Q: What does r2SCAN meta-GGA give for Mg5Ga3 in I4/mcm, no. 140?
A: The ρλ along the worst axis is 15.3 ×10⁻¹⁶ Ω m².

Q: What does r2SCAN meta-GGA give for SrPd7Sn2P2 in C2/m, no. 12?
A: The ρλ along the worst axis is 37.4 ×10⁻¹⁶ Ω m².

Q: What does r2SCAN meta-GGA give for Ba3In2Sn7 in R-3m, no. 166?
A: The ρλ along the worst axis is 28.3 ×10⁻¹⁶ Ω m².

Task: estimate the r2SCAN meta-GGA result for ZrPtAl2 in Cmcm, no. 63.
Answer: ρλ along the worst axis 19.9 ×10⁻¹⁶ Ω m²

Q: What does r²SCAN+rVV10 give for BaCa3Pd in I4mm, no. 107?
A: The ρλ along the worst axis is 40.1 ×10⁻¹⁶ Ω m² and the spin polarization of the current is -7 %.

Q: What does r2SCAN meta-GGA give for Ti13S24 in P-1, no. 2?
A: The ρλ along the worst axis is 162 ×10⁻¹⁶ Ω m².

Task: estimate the r2SCAN meta-GGA result for Ba4PtZn3 in Pmm2, no. 25.
Answer: ρλ along the worst axis 70.8 ×10⁻¹⁶ Ω m²

Q: What does r2SCAN meta-GGA give for MnRuRh4 in P4/mmm, no. 123?
A: The ρλ along the worst axis is 29.1 ×10⁻¹⁶ Ω m².

Q: What does r2SCAN meta-GGA give for Co4Ni in Immm?
A: The ρλ along the worst axis is 7.35 ×10⁻¹⁶ Ω m² and the spin polarization of the current is 55 %.

Q: What does r2SCAN meta-GGA give for ZrV2Fe9 in R-3m?
A: The ρλ along the worst axis is 24.0 ×10⁻¹⁶ Ω m² and the spin polarization of the current is 65 %.

Q: What does r2SCAN meta-GGA give for Ca2Cu3Si2 in C2/m?
A: The ρλ along the worst axis is 26.8 ×10⁻¹⁶ Ω m².

Task: estimate the r²SCAN+rVV10 result for Rb2CuFeSe4 in Fddd, no. 70.
Answer: ρλ along the worst axis 98.1 ×10⁻¹⁶ Ω m² and spin polarization of the current 100 %

Task: estimate the r2SCAN meta-GGA result for HfZr6In5 in P2/m, no. 10.
Answer: ρλ along the worst axis 28.2 ×10⁻¹⁶ Ω m²

Q: What does r2SCAN meta-GGA give for HfMn2 in R-3m, no. 166?
A: The ρλ along the worst axis is 17.1 ×10⁻¹⁶ Ω m² and the spin polarization of the current is 50 %.

Task: estimate the r2SCAN meta-GGA result for PdAu2Bi in P4/mmm, no. 123.
Answer: ρλ along the worst axis 14.2 ×10⁻¹⁶ Ω m²

Q: What does r2SCAN meta-GGA give for Er2Ni2Al in Immm?
A: The ρλ along the worst axis is 27.1 ×10⁻¹⁶ Ω m².

Q: What does r2SCAN meta-GGA give for SrGa3Sn in Imm2, no. 44?
A: The ρλ along the worst axis is 80.1 ×10⁻¹⁶ Ω m².

Task: estimate the r2SCAN meta-GGA result for La2Au5Al5 in Pmmm.
Answer: ρλ along the worst axis 17.7 ×10⁻¹⁶ Ω m²

Task: estimate the r2SCAN meta-GGA result for LaRhPdSnAs in P4/nmm, no. 129.
Answer: ρλ along the worst axis 29.7 ×10⁻¹⁶ Ω m²

Q: What does r2SCAN meta-GGA give for ScZr4Pt5Sn5 in R3m?
A: The ρλ along the worst axis is 115 ×10⁻¹⁶ Ω m².

Q: What does r2SCAN meta-GGA give for La3PuS4 in C2/m, no. 12?
A: The ρλ along the worst axis is 48.4 ×10⁻¹⁶ Ω m².

Task: estimate the r2SCAN meta-GGA result for Nb2V5Mo4 in P-1, no. 2.
Answer: ρλ along the worst axis 9.74 ×10⁻¹⁶ Ω m²

Q: What does r2SCAN meta-GGA give for YPd2Zn in P63/mmc, no. 194?
A: The ρλ along the worst axis is 17.8 ×10⁻¹⁶ Ω m².

Task: estimate the r2SCAN meta-GGA result for LaCuGa6 in P4/mmm.
Answer: ρλ along the worst axis 33.9 ×10⁻¹⁶ Ω m²

Q: What does r2SCAN meta-GGA give for Sr2Pd3AuGa4 in P-4m2, no. 115?
A: The ρλ along the worst axis is 24.9 ×10⁻¹⁶ Ω m².

Q: What does r2SCAN meta-GGA give for ordered HfSb0.5As0.5 in P63/mmc, no. 194?
A: The ρλ along the worst axis is 50.4 ×10⁻¹⁶ Ω m².

Task: estimate the r2SCAN meta-GGA result for Sr3Rh2Ga4 in C2/m.
Answer: ρλ along the worst axis 65.0 ×10⁻¹⁶ Ω m²

Q: What does r2SCAN meta-GGA give for V2Te3 in R-3c, no. 167?
A: The ρλ along the worst axis is 50.9 ×10⁻¹⁶ Ω m² and the spin polarization of the current is 23 %.

Task: estimate the r²SCAN+rVV10 result for SnIrS3 in P21/m.
Answer: ρλ along the worst axis 86.4 ×10⁻¹⁶ Ω m²

Task: estimate the r2SCAN meta-GGA result for Mg8Sn in I4/mmm, no. 139.
Answer: ρλ along the worst axis 12.5 ×10⁻¹⁶ Ω m²

Q: What does r2SCAN meta-GGA give for Ba2MgAg2 in C2/m?
A: The ρλ along the worst axis is 37.5 ×10⁻¹⁶ Ω m².

Task: estimate the r2SCAN meta-GGA result for La3Mg2Co2 in C2/m, no. 12.
Answer: ρλ along the worst axis 45.5 ×10⁻¹⁶ Ω m²